formula  space group  theory  result
CaLaAg4Si4  P4/mmm  r2SCAN meta-GGA  energy above hull 2 meV/atom; cohesive energy 4.02 eV/atom; states at Fermi level 0.26 per eV per atom; unenhanced Sommerfeld coefficient 6.1 mJ/(mol K²); density 6.18 g/cm³
ZrNb2Co  P2_1/m  r2SCAN meta-GGA  energy above hull 144 meV/atom; cohesive energy 5.83 eV/atom; states at Fermi level 1.00 per eV per atom; unenhanced Sommerfeld coefficient 9.44 mJ/(mol K²); density 7.99 g/cm³
Na2TeCl5  Cmcm  r²SCAN+rVV10  energy above hull 101 meV/atom; cohesive energy 2.77 eV/atom; states at Fermi level 0.06 per eV per atom; unenhanced Sommerfeld coefficient 1.20 mJ/(mol K²); density 2.53 g/cm³; formation energy with spin-orbit coupling -1.350 eV/atom
NbFe2Ni  P4/mmm  r2SCAN meta-GGA  energy above hull 133 meV/atom; cohesive energy 5.08 eV/atom; states at Fermi level 0.47 per eV per atom; unenhanced Sommerfeld coefficient 4.48 mJ/(mol K²); density 8.71 g/cm³
DyCu2Si2  I4/mmm  r2SCAN meta-GGA  energy above hull 0.0 meV/atom; states at Fermi level 0.23 per eV per atom; unenhanced Sommerfeld coefficient 2.70 mJ/(mol K²); density 7.42 g/cm³
Pt2TiAl  C2/m  r2SCAN meta-GGA  energy above hull 40 meV/atom; cohesive energy 5.93 eV/atom; states at Fermi level 0.35 per eV per atom; unenhanced Sommerfeld coefficient 3.28 mJ/(mol K²); density 12.88 g/cm³; formation energy with spin-orbit coupling -0.996 eV/atom
BaLaIrO6  P312  r2SCAN meta-GGA  energy above hull 157 meV/atom; cohesive energy 5.36 eV/atom; states at Fermi level 0.59 per eV per atom; unenhanced Sommerfeld coefficient 12.51 mJ/(mol K²); density 5.98 g/cm³; formation energy with spin-orbit coupling -2.021 eV/atom
Ti2Ir3Pt3  Pmmm  r2SCAN meta-GGA  energy above hull 3 meV/atom; cohesive energy 6.83 eV/atom; states at Fermi level 0.43 per eV per atom; unenhanced Sommerfeld coefficient 8.08 mJ/(mol K²); density 17.9 g/cm³; formation energy with spin-orbit coupling -0.844 eV/atom
BaLaCr2O8  C2  r²SCAN+U  energy above hull 116 meV/atom; states at Fermi level 0.52 per eV per atom; unenhanced Sommerfeld coefficient 14.6 mJ/(mol K²); density 3.83 g/cm³
Y2Cu6Zn  P-3m1  r2SCAN meta-GGA  energy above hull 60 meV/atom; cohesive energy 3.86 eV/atom; states at Fermi level 0.49 per eV per atom; unenhanced Sommerfeld coefficient 10.35 mJ/(mol K²); density 7.31 g/cm³
K2LiPa3S8  Cm  r²SCAN+rVV10  energy above hull 86 meV/atom; cohesive energy 5.23 eV/atom; states at Fermi level 0.26 per eV per atom; unenhanced Sommerfeld coefficient 8.4 mJ/(mol K²); density 4.18 g/cm³; formation energy with spin-orbit coupling -1.765 eV/atom
Ru2TaSn  I4/mmm  r2SCAN meta-GGA  energy above hull 26 meV/atom; cohesive energy 6.27 eV/atom; states at Fermi level 0.37 per eV per atom; unenhanced Sommerfeld coefficient 3.48 mJ/(mol K²); density 12.97 g/cm³; formation energy with spin-orbit coupling -0.323 eV/atom
Sc3IrIn3Sn2  P-62m  r2SCAN meta-GGA  energy above hull 22 meV/atom; cohesive energy 4.25 eV/atom; states at Fermi level 0.31 per eV per atom; unenhanced Sommerfeld coefficient 6.48 mJ/(mol K²); density 7.58 g/cm³; formation energy with spin-orbit coupling -0.596 eV/atom
Y2AuZn  P4/mmm  r2SCAN meta-GGA  energy above hull 16 meV/atom; cohesive energy 3.94 eV/atom; states at Fermi level 0.58 per eV per atom; unenhanced Sommerfeld coefficient 5.52 mJ/(mol K²); density 8.02 g/cm³; formation energy with spin-orbit coupling -0.674 eV/atom
K3CaNp2O9  P-3m1  r2SCAN meta-GGA  energy above hull 49 meV/atom; cohesive energy 5.35 eV/atom; states at Fermi level 0.74 per eV per atom; unenhanced Sommerfeld coefficient 26.4 mJ/(mol K²); density 5.52 g/cm³; formation energy with spin-orbit coupling -2.797 eV/atom
γ-brass Ni2Zn11  -  r2SCAN meta-GGA  energy above hull 0.0 meV/atom; cohesive energy 2.13 eV/atom; states at Fermi level 0.13 per eV per atom; unenhanced Sommerfeld coefficient 3.9 mJ/(mol K²); density 8.11 g/cm³
TiPd4Cu  C2/m  r2SCAN meta-GGA  energy above hull 42 meV/atom; cohesive energy 4.60 eV/atom; states at Fermi level 0.42 per eV per atom; unenhanced Sommerfeld coefficient 5.94 mJ/(mol K²); density 10.32 g/cm³
Ta10Nb3  P-1  r2SCAN meta-GGA  energy above hull 5 meV/atom; cohesive energy 7.61 eV/atom; states at Fermi level 1.25 per eV per atom; unenhanced Sommerfeld coefficient 38.4 mJ/(mol K²); density 14.79 g/cm³; formation energy with spin-orbit coupling -0.005 eV/atom
Sr3Ni2As3  Cmcm  r2SCAN meta-GGA  energy above hull 92 meV/atom; cohesive energy 3.82 eV/atom; states at Fermi level 0.33 per eV per atom; unenhanced Sommerfeld coefficient 6.24 mJ/(mol K²); density 5.46 g/cm³
Ta4Nb4Mo  I4/mmm  r2SCAN meta-GGA  energy above hull 6 meV/atom; cohesive energy 7.07 eV/atom; states at Fermi level 1.13 per eV per atom; unenhanced Sommerfeld coefficient 24.03 mJ/(mol K²); density 12.42 g/cm³; formation energy with spin-orbit coupling -0.054 eV/atom
Sr2Ca2MnFe3O12  Pm  r²SCAN+U  energy above hull 26 meV/atom; states at Fermi level 0.11 per eV per atom; unenhanced Sommerfeld coefficient 5.2 mJ/(mol K²); density 5.05 g/cm³
Y2NiIrB2N2  P-4m2  r2SCAN meta-GGA  energy above hull 0.0 meV/atom; cohesive energy 6.55 eV/atom; states at Fermi level 0.32 per eV per atom; unenhanced Sommerfeld coefficient 6.08 mJ/(mol K²); density 8.25 g/cm³; formation energy with spin-orbit coupling -1.296 eV/atom
Ni3InN  Pm-3m  r2SCAN meta-GGA  energy above hull 0.0 meV/atom; cohesive energy 4.37 eV/atom; states at Fermi level 0.30 per eV per atom; unenhanced Sommerfeld coefficient 3.55 mJ/(mol K²); density 8.96 g/cm³
VFeB4  P6/mmm  r2SCAN meta-GGA  energy above hull 96 meV/atom; cohesive energy 6.07 eV/atom; states at Fermi level 0.15 per eV per atom; unenhanced Sommerfeld coefficient 2.10 mJ/(mol K²); density 5.41 g/cm³
Mg4AgSn  C2/c  r2SCAN meta-GGA  energy above hull 93 meV/atom; cohesive energy 2.28 eV/atom; states at Fermi level 0.34 per eV per atom; unenhanced Sommerfeld coefficient 4.86 mJ/(mol K²); density 4.05 g/cm³; formation energy with spin-orbit coupling -0.118 eV/atom
MgSc2Se3  Immm  r2SCAN meta-GGA  energy above hull 82 meV/atom; cohesive energy 4.53 eV/atom; states at Fermi level 0.51 per eV per atom; unenhanced Sommerfeld coefficient 7.26 mJ/(mol K²); density 4.76 g/cm³
Eu2Zn2GeSi  P-6m2  r2SCAN meta-GGA  energy above hull 1 meV/atom; cohesive energy 3.26 eV/atom; states at Fermi level 0.59 per eV per atom; unenhanced Sommerfeld coefficient 8.28 mJ/(mol K²); density 6.63 g/cm³
MnCr4Te8  R-3m  r²SCAN+rVV10  energy above hull 24 meV/atom; cohesive energy 3.38 eV/atom; states at Fermi level 0.32 per eV per atom; unenhanced Sommerfeld coefficient 9.8 mJ/(mol K²); density 6.27 g/cm³; formation energy with spin-orbit coupling -0.424 eV/atom
Zr6AgTe2  P-62m  r2SCAN meta-GGA  energy above hull 38 meV/atom; cohesive energy 5.11 eV/atom; states at Fermi level 0.52 per eV per atom; unenhanced Sommerfeld coefficient 11.16 mJ/(mol K²); density 7.54 g/cm³; formation energy with spin-orbit coupling -0.490 eV/atom
Sc4SnBiTe2  P2/m  r²SCAN+rVV10  energy above hull 26 meV/atom; cohesive energy 4.56 eV/atom; states at Fermi level 0.30 per eV per atom; unenhanced Sommerfeld coefficient 5.76 mJ/(mol K²); density 6.16 g/cm³; formation energy with spin-orbit coupling -1.069 eV/atom
La3Ga3Ge2  Cmcm  r2SCAN meta-GGA  energy above hull 68 meV/atom; cohesive energy 4.32 eV/atom; states at Fermi level 0.50 per eV per atom; unenhanced Sommerfeld coefficient 9.44 mJ/(mol K²); density 6.43 g/cm³
La2AuTe4  P2_1/m  r²SCAN+rVV10  energy above hull 95 meV/atom; cohesive energy 4.50 eV/atom; states at Fermi level 0.12 per eV per atom; unenhanced Sommerfeld coefficient 2.03 mJ/(mol K²); density 7.53 g/cm³; formation energy with spin-orbit coupling -1.305 eV/atom